Calculated properties

Crystal	Symmetry	System	Method	Remark	Result	measured
GeZrO3	R3m	-	HSE06 hybrid DFT	doubtful: two programs disagree under PBEsol	E_form -2.5 eV/atom	-
C16H17NO4S2	P-1	-	r2SCAN+rVV10	-	hole eff. mass (a direction) 3.4 m_0	-
LiGaSe2	Pna21	-	r2SCAN meta-GGA	-	modulus of elasticity in shear 19.4 GPa; Young modulus 49.9 GPa; negative ratio of transverse to axial strain 0.29; mass density 4.15 g/cm³; bulk modulus B 38.6 GPa; A^U 0.24	density 4.24 g/cm³ (single crystal, calculated from X-ray cell)
VCoB3	Cmcm	-	r2SCAN meta-GGA	-	incompressibility 306 GPa	-
Ba1 Cu2 P2 Se6	No. 2	-	r2SCAN+rVV10	-	energy above hull (E_hull) 107 meV/atom; cohesive energy of the solid 3.62 eV/atom; mass density 4.69 g/cm³	-
B1 Cu1 Ta1	No. 63	at 8 GPa	HSE06 hybrid DFT	-	average volume per atom 11 Å^3/atom	-
Ge1 Si1 Ti2	No. 38	-	r2SCAN meta-GGA	-	E_form -0.7 eV/atom	-
Ni1 O24 P6 V3	No. 1	-	r2SCAN+U	-	11 component of the elastic stiffness tensor in Voigt notation 129 GPa; 12 component of the elastic stiffness tensor in Voigt notation 17.0 GPa; 13 component of the elastic stiffness tensor in Voigt notation 42.4 GPa; 22 component of the elastic stiffness tensor in Voigt notation 133 GPa; 23 component of the elastic stiffness tensor in Voigt notation 45.2 GPa; 33 component of the elastic stiffness tensor in Voigt notation 95.4 GPa	-
Pd1 Pt1 Sc1 Zr1 (110)	No. 216	4.6 Å film	WC	-	electron work function 3.2 eV	-
Cs3Mo2Cl9	P63/mmc	(21-30) surface	r2SCAN+U+rVV10	-	surface energy σ 0.2 J/m²	-
C2 Ge1 Si4	No. 8	neutral Ge self-interstitial (Ge_i), 42-atom cell, from the pure elements	r2SCAN meta-GGA	-	formation energy 2.8 eV	-
Cu6 Pd6 Y1	No. 71	-	r2SCAN meta-GGA	-	E_form -0.3 eV/atom	-
Al3GaP3As	Pmm2	-	HSE06 hybrid DFT	-	computed direct band gap 2.207 eV	-
C13H12N4O	No. 4	-	r2SCAN+rVV10	-	zz component of the O electric-field-gradient tensor in its principal axis system 12.9 ×10²¹ V/m²; η of the EFG at O 0.07; absolute value of the nuclear quadrupole coupling constant of oxygen 8.01 MHz; highest-frequency O NQR line 2.40 MHz	-
NbRh	P4/mmm	+1.2% shear strain between [100] and [001]	vdW-DF-cx	-	lowest optical-branch frequency at the BZ center (negative for an imaginary mode) 161.1 1/cm	-
NaLaCdCl6	P-31c	-	r2SCAN+rVV10	-	in-plane (ab) electron effective mass 5.7 m_0; electron effective mass along [001] 14 m_0	-
Au2 Cu1 Mn1	No. 123	-	r2SCAN meta-GGA	-	average Bader charge of Mn 1.03 e; average Bader charge of Cu 0.31 e; average Bader charge of Au -0.67 e	-
Fm-3m K2O(110) on P-4m2 Si3Ge(112) [diamond structure (110)]	-	-	r2SCAN+rVV10	-	ideal work of separation 1.73 J/m²; closest atomic contact across the interface 1.65 Å; interface dipole barrier -4.84 eV	-
fcc NpH2 (111)	-	11.8 Å film	CHGNet 0.3.0 (machine-learned potential)	not the ground state	surface energy σ 0.6 J/m²	-
Ca8 Ir1 Pd2	No. 12	-	r2SCAN meta-GGA	-	average Bader charge of Ca 1.15 e; average Bader charge of Ir -3.58 e; average Bader charge of Pd -2.82 e	-
Fe15 Pd1	No. 221	-	r2SCAN meta-GGA	-	partial DOS of Fe 3d states at EF per eV and Fe atom 0.61; partial DOS of Pd 4d states at EF per eV and Pd atom 0.15	-
Ga1 Ir1 Mg1	No. 107	-	r2SCAN meta-GGA	-	real permittivity ε′ at 633 nm 14; ε2 at 633 nm 21	-
6H-SiC	-	+3% biaxial strain in the (11-20) plane	HSE06 hybrid DFT	-	computed band-gap energy 2.6 eV	unstrained SiC (6H, P63mc): band gap 3.02 eV
Al1 La3 S7 V1	No. 173	-	r2SCAN meta-GGA	-	11 component of the elastic stiffness tensor in Voigt notation 108 GPa; 12 component of the elastic stiffness tensor in Voigt notation 33.5 GPa; 13 component of the elastic stiffness tensor in Voigt notation 48.5 GPa; 33 component of the elastic stiffness tensor in Voigt notation 65.8 GPa; 44 component of the elastic stiffness tensor in Voigt notation 38.5 GPa	-